Simulation summary

Formula	Symmetry	Method	Remark	E_mix (ref. SrYAuSe3 and SrYAuS3, both P21/m) [meV atom⁻¹]
Au2 S3 Se3 Sr2 Y2	#6	r²SCAN	doubtful: the cell and its end members may not have kept one structure	31.33